With DFT-PBEsol, we obtain for InAu (Pm-3m) a volume of the unit cell of 40.20 Å³ and a number of atoms in the cell of 2.
Calculations on orthorhombic La₂Ni₂O₃N (Fmmm) with MACE-MPA-0 (machine-learned potential) yield a volume of the unit cell of 436.4 Å³, a number of formula units Z of 4 and a volume per atom of 13.64 Å³.
Calculations on rhombohedral Li₂TiTeO₆ (R3) with r²SCANh yield a volume of the unit cell (hexagonal axes) of 292.2 Å³ and a number of formula units Z of 3.
Calculations on tetragonal Cd₂SeS (P4̄m2) with Stillinger-Weber (force field) yield a volume of the unit cell of 104.9 Å³, a number of formula units Z of 1 and a volume per atom of 26.23 Å³.
With DFT-r2SCAN, we obtain for orthorhombic Eu₂Y₂Se₅ (Pbam) a volume of the unit cell of 1017 Å³ and a number of formula units Z of 4.
With DFT-PBEsol, we obtain for orthorhombic Au₂CuIn (Pmmm) a volume of the unit cell (4 atoms) of 66.06 Å³.
With DFT-PBEsol, we obtain for Hf6FeGa2 (P-62m) a volume of the unit cell of 166.5 Å³, a number of formula units Z of 1 and a volume per atom of 18.50 Å³.
Calculations on cubic ThBi₃ (Pm3̄m) with DFT-r2SCAN yield a volume of the unit cell of 121.6 Å³ and a number of formula units Z of 1.
With DFT-PBEsol, we obtain for Cd4SSe2Te (P4/mmm) a volume of the unit cell (8 atoms) of 183.5 Å³.
With DFT-PBEsol, we obtain for tetragonal GeS₂ (I4̄2d) a volume of the unit cell of 281.2 Å³ and a number of formula units Z of 4.
With WC, we obtain for tetragonal Ru₇Pt (P4/mmm) a volume of the unit cell (Z = 1) of 109.1 Å³.
With r²SCAN+rVV10, we obtain for tetragonal KLaAuAs (P4/mmm) a volume of the unit cell of 123.6 Å³ and a number of formula units Z of 1.